* MnPd3PtZn3 in #47: r2SCAN meta-GGA (remark: another spin order may be lower) total spin moment 4.64 μB per formula unit
* YFeIn in C2/m: vdW-DF-cx (remark: other calculations of this phase find no net moment) total spin moment 1.61 μB per formula unit
* Ba4Rh2In3 in #12: r2SCAN meta-GGA total spin moment 0.59 μB per formula unit
* Hf2FeCu in #225: HLE17 total spin moment 0.21 μB per formula unit
* Zr3V2GaAl3 in #193: r2SCAN meta-GGA total spin moment 0.00 μB per formula unit
* PbHfV2O8 in #2: r2SCAN+U total spin moment 0.00 μB per formula unit
* RhPdP in #216: DFT (PBEsol) total spin moment 0.00 μB per formula unit
* Li5W3O11(OH) in #2: r2SCAN meta-GGA total spin moment 0.00 μB per formula unit
* CuPb2 in #136: r2SCAN meta-GGA total spin moment 0.00 μB per formula unit
* Pt3Ni4 in Immm: DFT (PBEsol) total spin moment 3.85 μB per formula unit
* W3Ru3Cd in #164: r2SCAN meta-GGA total spin moment 0.00 μB per formula unit
* PbZrO4 in P2/c: r2SCAN meta-GGA total spin moment 0.00 μB per formula unit